With HSE06 with spin–orbit coupling, we obtain for electrons as charge carriers in MgZn3Se4 [I-42m] a thermoelectric power at 900 K and a carrier density of 1e+18 cm⁻³ of -401 uV/K, a thermoelectric power at 900 K and a carrier density of 1e+19 cm⁻³ of -212 uV/K and a thermoelectric power at 900 K and a carrier density of 1e+20 cm⁻³ of -73 uV/K.
Calculations on Ag3CrCl7 [Cm] with r2SCAN+U+rVV10 yield a total magnetic moment per atom of 0.2 μB/atom.
Calculations on A15 Mo3Ge [Pm-3n] with DFT (r2SCAN) yield a plasma frequency ωp of 5.8 eV, a root mean square electron velocity on the Fermi surface of 0.64 ×10⁶ m/s, a ħω_ln of 23 meV, a root-mean-square phonon energy ħω_2 weighted by electron–phonon coupling of 24 meV, an Eliashberg function moment 2∫ω α²F(ω) dω of 270 meV² and a median phonon energy weighted by α²F(ω)/ω of 23 meV.
With DFT (r2SCAN), we obtain for CoNi5Pt2 [I4/mmm] a ħω_p (intraband, unscreened) of 6.32 eV, a lowest bare plasma energy over all polarisations of 5.72 eV, a quasi-static Q_LSPR (−ε1/ε2) at 633 nm of 0.82, a solar absorptance αs (opaque) of 26 %, a visible light transmittance of a 10 nm film of 21 % and a bandwidth of hyperbolic dispersion of 0.00 eV.